formula, symmetry, system, functional, remark, result
Fe₃O₄ (ferroferric oxide), No. 74, "u: 10.0, double counting: following, bands: pbesol, kelvin: 600", "PBEsol+DMFT at 600 K with U = 10 eV, paramagnetic", probably too wide, DMFT spectral gap in the paramagnetic state 5.1 eV
Mg₄Ti₃VN₈ (magnesium titanium vanadium nitride), No. 166, "double counting: fixed, bands: r2scan, kelvin: 600", "r²SCAN+DMFT at 600 K with a fixed double counting, paramagnetic", -, DMFT spectral gap in the paramagnetic state 0.0 eV; largest persistent on-site moment along one axis in the paramagnetic DMFT solution 0.62 μB; largest single-axis instantaneous local moment from dynamical mean-field theory 1.68 μB
Cr₃Th₄N₈ (chromium thorium nitride), No. 139, "double counting: following, bands: pbesol, kelvin: 600", "PBEsol+DMFT at 600 K, paramagnetic", -, DMFT spectral gap in the paramagnetic state 0.0 eV; largest persistent on-site moment along one axis in the paramagnetic DMFT solution 1.56 μB; largest single-axis instantaneous local moment from dynamical mean-field theory 2.33 μB
Sc₃VC₄ (scandium vanadium carbide), No. 71, "double counting: fixed, bands: pbesol, kelvin: 600", "PBEsol+DMFT at 600 K with a fixed double counting, paramagnetic", -, "DMFT spectral gap in the paramagnetic state 0.0 eV; DMFT quasiparticle mass enhancement m*/m_b 1.24; linear specific-heat coefficient γ (DMFT, per f.u.) 10.9 mJ/(mol K²); largest persistent on-site moment along one axis in the paramagnetic DMFT solution 0.47 μB; largest single-axis instantaneous local moment from dynamical mean-field theory 1.88 μB"